First-principles data

At the r2SCAN+U+rVV10 level, triclinic Na2CeCuCl8 [P-1] shows a unit cell volume (12 atoms) of 302.0 Å³ and a volume per atom of 25.17 Å³.

According to HSEsol, cubic GaAl3Sb4 [P-43m] has a unit cell volume of 228.8 Å³ and a number of formula units Z of 1.

At the PET-OMAD-S (machine-learned potential) level, trigonal LaAgCdAs2 [P3m1] shows a unit cell volume of 116.9 Å³ and a number of atoms in the cell of 5.

At the r²SCAN level, Sc2Cu2In [P42/mnm] shows a unit cell volume (Z = 4) of 356.4 Å³.

At the r²SCAN level, monoclinic Ga5Ge2Bi [P21] shows a unit cell volume (16 atoms) of 362.4 Å³.

At the r²SCAN level, tetragonal CsSmPb [P4/nmm] shows a unit cell volume of 280.7 Å³ and a number of atoms in the cell of 6.

According to r²SCAN, tetragonal LiMgAlAs2 [P-4m2] has a unit cell volume (5 atoms) of 103.8 Å³ and a volume per atom of 20.76 Å³.

According to OFR2, CuGePSe [R3m] has a unit cell volume (hexagonal axes, 12 atoms) of 241.6 Å³ and a volume per atom of 20.13 Å³.

At the r2SCAN+rVV10 level, tetragonal BaPdSb2 [P4/nmm] shows a unit cell volume of 236.4 Å³ and a number of atoms in the cell of 8.

According to GGA-PBEsol, orthorhombic CdHg2ZnS4 [Amm2] has a unit cell volume of 376.4 Å³ and a number of formula units Z of 2.

According to r2SCAN+rVV10, Rb2HgCd2Te4 [Ima2] has a unit cell volume of 1301 Å³ and a number of atoms in the cell of 36.

At the GGA-PBEsol level, tetragonal WFeNi6 [P4/mmm] shows a unit cell volume (8 atoms) of 88.96 Å³.

At the DFT-LDA level, cubic TiNiCuIn [F-43m] shows a unit cell volume (Z = 4) of 218.2 Å³.

At the r²SCAN level, SrCuC [P21/c] shows a unit cell volume (Z = 12) of 721.4 Å³.

At the r²SCAN level, cubic La4Pt4BiSb3 [P-43m] shows a unit cell volume of 323.3 Å³, a number of atoms in the cell of 12 and a volume per atom of 26.94 Å³.

According to r²SCAN, orthorhombic K2Np2O7 [Imma] has a unit cell volume of 727.8 Å³ and a number of formula units Z of 4.

According to r²SCAN, tetragonal TiTa3Mn2 [P4/mmm] has a unit cell volume (Z = 1) of 91.14 Å³ and a volume per atom of 15.19 Å³.

At the r2SCAN+rVV10 level, cubic HgCl [Pm-3m] shows a unit cell volume of 45.82 Å³, a number of atoms in the cell of 2 and a volume per atom of 22.91 Å³.

According to r²SCAN, monoclinic Ca8Al3 [C2/m] has a unit cell volume of 1411 Å³ and a number of formula units Z of 4.

According to PET-OMat-S (machine-learned potential), rhombohedral Ti3Si4C7 [R3m] has a unit cell volume (hexagonal axes) of 490.6 Å³ and a number of atoms in the cell of 42.

According to PET-OMat-S (machine-learned potential), orthorhombic Cu2ZnSnSe4 [Pmm2] has a unit cell volume of 191.5 Å³, a number of atoms in the cell of 8 and a volume per atom of 23.93 Å³.

At the rev-vdW-DF2 level, hexagonal Sc2InN [P63/mmc] shows a unit cell volume of 136.0 Å³ and a number of atoms in the cell of 8.

At the r²SCAN level, beta-LiAlH4 shows a unit cell volume (Z = 4) of 214.1 Å³ and a volume per atom of 8.920 Å³.

At the PET-OMat-S (machine-learned potential) level, orthorhombic FeCo3Ni2 [Amm2] shows a unit cell volume (12 atoms) of 128.1 Å³.

At the GGA-PBEsol level, L-Mg2NF shows a unit cell volume (Z = 4) of 175.1 Å³ and a volume per atom of 10.95 Å³.

At the HSE level, δ′-NbN shows a unit cell volume of 41.80 Å³, a number of formula units Z of 2 and a volume per atom of 10.45 Å³.

At the r²SCAN level, monoclinic TiAuZnAl [P2/m] shows a unit cell volume of 62.33 Å³ and a number of atoms in the cell of 4.

At the r2SCAN+rVV10 level, YZrSe3 [C2] shows a unit cell volume of 511.0 Å³ and a number of formula units Z of 4.

According to PET-OMat-S (machine-learned potential), monoclinic AgZn2ScSe4 [Pm] has a unit cell volume (8 atoms) of 207.0 Å³.

At the r2SCAN+rVV10 level, monoclinic In2Al3Sb5 [C2] shows a unit cell volume of 623.4 Å³ and a number of formula units Z of 2.

At the GGA-PBE level, trigonal Mg2SiO4 [P-3m1] shows a unit cell volume of 151.5 Å³ and a number of formula units Z of 2.

According to GGA-PBEsol, orthorhombic Hf3ZrSe8 [Pmm2] has a unit cell volume of 275.9 Å³, a number of formula units Z of 1 and a volume per atom of 22.99 Å³.